Zn9Se8 (Fm-3m, #225)
functional: SevenNet-l3i5 (machine-learned potential)
formation energy: -0.50 eV per atom

AlZn2Sr (Pnma, #62)
functional: r²SCAN
states at the Fermi level: 0.38 per eV per atom

CrCo2Pt (P4/mmm)
functional: r²SCAN
formation energy: -0.08 eV per atom

cubic Laves phase Pt2Pu
functional: GGA-PBEsol
magnetic moment: 1.71 μB per atom

monoclinic zirconia (P2_1/c, #14), complex formed by a Si atom occupying a Zr lattice site and the F interstitial
functional: HSE06
remark: Si_Zr–F_i(+1) can rearrange into a lower defect; Si_Zr–F_i can rearrange into a lower defect; the host may rearrange around Si_Zr–F_i(+1)
net spin moment (charge +1): 2 μB

InZn6Ag6 (P6/mmm, #191)
functional: r²SCAN
mean Bader basin volume (Ag): 18.6 Å³
mean Bader basin volume (Zn): 13.6 Å³
mean Bader basin volume (In): 20.6 Å³

USmO4 (R-3m, #166)
functional: r2SCAN+U
hole mass (in the ab plane): 3.5 m_e

TiRhCa2O6 (P2_1/c, #14)
functional: r²SCAN
shear modulus: 87.5 GPa
Young's modulus: 228 GPa
Poisson ratio: 0.30
density: 4.85 g/cm³
hydrostatic bulk modulus: 191 GPa
universal anisotropy index: 0.13

SnPb2MgSe4 (P2/m, #10)
functional: BLYP
formation energy: -0.71 eV per atom

Zr2Hf3YN6 (C2/m, #12)
functional: r²SCAN
colour CIELAB (L*): 92
colour CIELAB (a*): -4
colour CIELAB (b*): 16
colour CIELAB (C*): 17

Pd4Cu3LaO12 (Im-3, #204)
functional: r2SCAN+U
field gradient's asymmetry (O): 0.83
quadrupole coupling size (O): 8.62 MHz
highest NQR line (O): 2.34 MHz

C13H15Cl2NO (P2_1, #4)
functional: r2SCAN+rVV10
energy above hull: 219 meV/atom
cohesive energy: 4.69 eV/atom
density: 1.47 g/cm³

ordered RbLiMg0.5Zn0.5Se2 (C222, #21)
functional: HSE06
remark: doubtful: it includes the strain energy of another functional's geometry
energy of mixing from RbLiZnSe2 and RbLiMgSe2 in the I-4m2 structure: 2.407 meV/atom

wurtzite-derived WZn3N4, (010) slab, terminated by Zn2N2 over ZnWN
functional: r²SCAN
filled surface states above valence top: 0.17 eV
tensile surface stress averaged over directions: -1.2 N/m

Cd4ZnSe3S2 (C2)
functional: Stillinger-Weber (force field)
shear modulus (Hill average): 34.85 GPa
Young's modulus (Hill average): 87.73 GPa
highest zone-centre vibration of the computed cell: 416.4 cm⁻¹
energy of mixing from Cd4ZnS5 and Cd4ZnSe5 in the I-4 structure: 3.125 meV/atom
Poisson's ratio (Hill average): 0.259
longitudinal speed of sound in a polycrystal: 4.485 km/s

C17H15BrO (C2, #5)
functional: r2SCAN+rVV10
shear modulus: 5.1 GPa
Young's modulus: 13.3 GPa
Poisson ratio: 0.31
density: 1.58 g/cm³
hydrostatic bulk modulus: 11.6 GPa
universal anisotropy index: 2.0